Calculated properties

With r2SCAN shifted to the HSE06 gap with spin–orbit coupling, we obtain for PbSnS2 [Pmc21] a calculated offset of the absorption onset above the band gap of 0.56 eV, a direct-transition absorption onset at α = 10 × 10⁴ cm⁻¹ of 1.84 eV, an α_dir(589 nm) of 18 per μm and a photovoltaic efficiency limit of a 0.5 μm film from direct optical transitions of 16.4 %.

Calculations on C14 Laves phase Li2Ca [P63/mmc] with r2SCAN yield a R(450 nm) of 85 %, a R(550 nm) of 90 %, a R(633 nm) of 91 % and a R(650 nm) of 91 %.

Calculations on SrAs2 [P21/m] with r2SCAN+rVV10 yield an ε_2^inter(0.5 eV) of 9.0, an ε_2^inter(0.75 eV) of 7.0, an ε_2^inter(1 eV) of 5.9, an ε_2^inter(1.25 eV) of 6.0, an ε_2^inter(1.5 eV) of 9.7 and an ε_2^inter(2 eV) of 11.

Calculations on BiAsN [C2/m] with r2SCAN+rVV10 yield a magnitude of e²qQ/h at the As site of 8.57 MHz, a highest As NQR frequency of 4.66 MHz, a main component V_zz of the EFG tensor at N of -11.3 ×10²¹ V/m², a quadrupole asymmetry parameter for nitrogen of 0.02, a magnitude of e²qQ/h at the N site of 5.58 MHz and a highest N NQR frequency of 4.22 MHz.

With HSE06, we obtain for As vacancy in BaCaMgAsP [Cmc21] (remark: further charges may be stable) an E(2+/+) - E_VBM of 0.47 eV, an E_CBM - E(2+/+) of 0.84 eV, an E(+/0) - E_VBM of 1.29 eV and an E_CBM - E(+/0) of 0.02 eV.

Calculations on MgAl2O4 spinel(100) surface with HSE06, as a correction to r2SCAN+rVV10 yield a surface ionization energy (HSE06) of 7.37 eV and an EA (HSE06, most stable surface) of 0.14 eV.

Calculations on Cu2In2Se3S [C2] with HSE06 yield a ΔE_f of -0.60 eV per atom.

With r2SCAN, we obtain for Ti3MnRu2Al3 [P-62m] a number of electrons in occupied 3p states per Al atom of 2.3 and an occupied Al 3p band centre relative to E_F of -3.10 eV.

With r2SCAN+rVV10, we obtain for MnPd(001) (P4/mmm)/CaZrO3(010) (Pnma) (remark: this method failed a lab check: work of separation) a work of separation W_sep of 1.65 J m-2.

Calculations on NaSnN [P63mc] with r2SCAN and r2SCAN+rVV10 yield a high-frequency dielectric constant of 7.35, an ionic dielectric constant of 4.69, a refractive index of 2.71, a refractive index anisotropy (Δn) of 0.587, a below-bandgap Fresnel reflectance of 0.213 and an electronic polarizability of 8.36 Å³ per formula unit.

Calculations on Ba2Sr2Sb2S [I4/mmm] with r2SCAN+rVV10 yield an electron band mass of 0.31 mₑ.

With r2SCAN with HSE06 band edges, we obtain for a C_{O} center in rock salt SrO [Fm-3m] (remark: further charges may be stable) an E(4+/0) - E_VBM of 1.93 eV, an E_CBM - E(4+/0) of 2.86 eV, an E(0/-) - E_VBM of 3.37 eV, an E_CBM - E(0/-) of 1.43 eV, an E(-/2-) - E_VBM of 4.34 eV and an E_CBM - E(-/2-) of 0.45 eV.

Calculations on PdIrO4 [P2/m] with r2SCAN yield a ρλ product along the least favorable axis of 258 ×10⁻¹⁶ Ω m².

With r2SCAN, we obtain for CaPdN [P42/mmc] a volume of 16.6 Å^3/atom.

Calculations on Ba3DyRu2O9 [P63/mmc] with r2SCAN shifted to the HSE06 gap yield an index of refraction at 589 nm for light polarized perpendicular to the c-axis of 2.02 and a refractive index n in the crystallographic c direction at λ = 589 nm of 2.78.

Calculations on Mg6Pd2In [Immm] with r2SCAN yield a number of electrons in occupied 4d states per Pd atom of 9.7, an occupied Pd 4d band centre relative to E_F of -3.41 eV, a number of electrons in occupied 5s states per In atom of 1.6, an occupied In 5s band centre relative to E_F of -5.96 eV, a number of electrons in occupied 5p states per In atom of 3.6 and an occupied In 5p band centre relative to E_F of -2.61 eV.

Calculations on Eu2Co(SO4)2(TeO3)2 [P-1] with r2SCAN+U yield a closest S–O contact distance of 1.47 Å, a closest Te–O contact distance of 1.88 Å, a closest Co–O contact distance of 1.99 Å and a closest Eu–O contact distance of 2.37 Å.

Calculations on Rb5Li6B11O22 [C2] with r2SCAN0 yield a calculated smallest direct gap of 7.31 eV.

With r2SCAN+rVV10, we obtain for C13H11ClCuN3 [Cmc21] a calculated energy gap of 1.50 eV.

With BLYP, we obtain for Sc5AlN6 [Pmmm] a calculated energy gap of 0.32 eV.

Calculations on RuAsTe [P21/c] (+3.6% shear, axes [100] and [010]) with MACE-MPA-0 (machine-learned potential) yield a minimum optical phonon frequency ω_min at the Γ point (imaginary modes negative) of 88.05 1/cm.

With r2SCAN+rVV10 with HSE06 band edges, we obtain for P213 CoSi(100) on Pa-3 RuSe2(100) (remark: this method failed a lab check: a barrier's change between two metals on one substrate) a Schottky barrier height for electrons of -0.15 eV and a Schottky barrier height for holes of 1.38 eV.

Calculations on RbNd(CO3)2 [C2/c] with r2SCAN yield an energy separation between the two highest valence bands of 0.12 eV.

Calculations on CsRbBeCl4 [P21/m] with r2SCAN+rVV10 yield a m_e* (DOS) of 0.41 mₑ, a N_C (300 K) of 6.6e+18 per cm³, a spacing of the two lowest CBs of 0.95 eV, a hole effective mass m_h* of 2.6 mₑ, an effective hole mass for density of states calculations of 5.7 mₑ and a hole effective density of states (Nv) at room temperature of 3.4e+20 per cm³.